Simulation summary

compound; symmetry; method; K0 [GPa]
AuScAs2O7; No. 5; r2SCAN; 93